[r2SCAN meta-GGA] LaYNb (P4/nmm): volume-normalized absorption cross section of a small nanosphere in water (400–700 nm) = 16 μm²/μm³, volume-normalized absorption cross section of a small nanosphere in water (700–1350 nm) = 4.4 μm²/μm³
[MS-B86bl] tetragonal CdPbSeTe (P4/nmm), at 2 GPa: mean atomic volume = 28.3 Å3/atom
[GGA-PBEsol] monoclinic ZnGeAsSb (Cc): formation energy from the elements = -0.04 eV per atom
[r2SCAN meta-GGA] tetragonal HfPd12Sn3 (P4/mmm): DOS(EF) (with SOC) = 0.20 per eV per atom
[r2SCAN meta-GGA] triclinic CuSO4·5H2O (P-1): spin moment of copper = 0.76 μB
[r²SCAN+rVV10] Y3Te2S (C2/m): reflectance trough wavelength = 410 nm, dip reflectivity R_dip = 18 %
[r²SCAN+rVV10] monoclinic BiMgSe2I (C2/m): electron DOS effective mass = 0.81 mₑ, CB effective density of states at room temperature = 1.8e+19 cm⁻³, energy distance from the lowest conduction band to the next = 0.42 eV, mh* = 0.94 mₑ, density of states effective mass of holes = 3.4 mₑ, effective density of states in the valence band at room temperature = 1.6e+20 cm⁻³
[r²SCAN+U+rVV10] MnO (P4/nmm): mass per unit volume = 5.00 g/cm3 [experiment: MnO (manganosite, Fm-3m): density = 5.36 g/cm³]
[r²SCAN with HSE06 band edges] Na3As (P63/mmc), S on As's site, in the growth that favours it most (remark: further charges may be stable): defect formation energy E^f for a mid-gap Fermi level = -0.16 eV
[r2SCAN meta-GGA] orthorhombic Ba3Zn3Ga2 (Cmcm): principal component of the electric field gradient at the gallium site = -2.23 ×10²¹ V/m², ηQ(Ga) = 0.48, unsigned quadrupole coupling constant (QCC) of Ga = 9.23 MHz, max. NQR freq. (Ga) = 4.79 MHz
[r²SCAN + SOC] orthorhombic La2(CN2)NCl (Cmmm), positive charge carriers (holes): maximum PF/τ at room temperature = 7.4 ×10¹⁰ W/(m K² s), maximum PF/τ at 600 K = 14 ×10¹⁰ W/(m K² s), maximum PF/τ at 900 K = 18 ×10¹⁰ W/(m K² s)
[HSE06 hybrid DFT] K2AlO2F (P-3m1), on the lattice of K2RhO2F: lowest zone-centre optic mode frequency (negative when imaginary) = 90.06 cm-1
[r²SCAN+rVV10] Mg2In4Bi3 (P-1): C44 = 10.2 GPa, C55 = 16.6 GPa, C66 = 11.3 GPa, C14 = 1.7 GPa, C15 = 0.2 GPa, C16 = 0.5 GPa
[r2SCAN meta-GGA] orthorhombic NaGdTiO4 (Pbcm), 155Gd Mössbauer spectrum: δ(Gd) relative to the SmPd3 source = 0.57 mm/s, e²qQ for Gd = -7.95 mm/s, principal component of the electric field gradient at the gadolinium site = -18.1 ×10²¹ V/m², ηQ(Gd) = 0.65
[r²SCAN + SOC] tetragonal WO3 (P4/ncc), positive charge carriers (holes) (remark: The undoped crystal's own electrons and holes change the coefficient by 10 μV/K or more up to 10¹⁸ per cm³ at 900 K, and the second set's often at heavier doping and lower temperature too. Those values hang on the gap, and on giving electrons and holes the same relaxation time. r2SCAN usually makes a gap too narrow. HSE06 gives these bands a gap of 2.33 eV): S at carrier concentration 1e+18 cm⁻³ and T = 600 K = 864 μV/K, S at carrier concentration 1e+19 cm⁻³ and T = 600 K = 665 μV/K, S at carrier concentration 1e+20 cm⁻³ and T = 600 K = 467 μV/K, S at carrier concentration 1e+21 cm⁻³ and T = 600 K = 270 μV/K
[r2SCAN meta-GGA] BaCu3Zn2 (Cmcm): average Ba Bader charge = 1.19 e, average Cu Bader charge = -0.37 e, average Zn Bader charge = -0.04 e